Calculated properties

Ga3Cu3Te4Se2 (space group No. 5), substitutional Cr on the Cu site (Cr_{Cu})
functional: the study of a defect (r²SCAN+rVV10, along one configuration coordinate)
defect emission linewidth (FWHM) at T = 300 K: 0.17 eV
Huang–Rhys parameter S of the defect center: 5.2